DFT results

We ran DFT (r2SCAN) on CsLa3F10 (space group Fm-3m) and found that its single-crystal elastic constant C11 is 113 GPa, its single-crystal elastic constant C12 is 56.9 GPa and its single-crystal elastic constant C44 is 36.5 GPa. We ran mBEEF on Ti2MoSi6 (space group C222, No. 21) (remark: doubtful: it includes the strain energy of another functional's geometry) and found that its E_f is -0.44 eV/atom. We ran DFT (r2SCAN) on Bi3B7O12 (space group P-1) and found that its effective hole mass along a direction 6 degrees from the crystallographic b axis is 0.42 m₀ and its m* of holes at 13° from the normal to (100) is 3.9 m₀. We ran DFT (r2SCAN) on Zr2AlSi (space group Amm2, No. 38) and found that its E_f is -0.78 eV/atom. We ran PET-OMAD-S (machine-learned potential) on Ru2CuAl3 (space group Cmmm, No. 65) (same cell size and shape as Ru2AuAl3) (remark: without LO-TO splitting) and found that its highest phonon wavenumber at q = 0 (without LO–TO splitting) is 355 cm^-1. When Ba0.5Sr0.5Hf0.25Ti0.75O3/SrSnO3 on GdScO3(001) is calculated with a dielectric-dependent hybrid+SOC (remark: this method failed a lab check: barrier for electrons), the conduction band offset (second layer relative to the first layer) is 0.160 eV. When Y3Ni2Cu (space group P4/mmm, No. 123) is calculated with DFT (r2SCAN), the colour parameter L* is 71, the CIELAB red-green coordinate a* is 2, the CIELAB b* is 4 and the CIE 1976 a,b chroma is 5. We ran DFT (r2SCAN) on Rb2Pu3MoO12 (space group C2, No. 5) and found that its calculated E_g (with SOC) is 0.75 eV. When Sc3Ag2Cu (space group P-3m1, No. 164) is calculated with MACE-MPA-0 (machine-learned potential), the bulk modulus B is 73 GPa. When BiScTe3 (space group R3m, No. 160) (calculated at 600 K) is calculated with r2SCAN+rVV10, the κ-weighted median phonon group velocity for transport along the least conductive direction is 1.1 km s⁻¹ and the median relaxation time τ of the heat carriers in the most thermally resistive direction is 41 ps. We ran r2SCAN+rVV10 on hole self-trapping in LaSe2 (lanthanum diselenide) (space group P21/c, No. 14) (remark: no self-trapped carrier was found) and found that its stabilisation energy of the self-trapped state is 0.00 eV. We ran rVV10 on CaMgRb2I6 (space group Pm, No. 6) and found that its minimum optical phonon frequency ω_min at the Γ point (imaginary modes negative) is 24.09 cm^-1.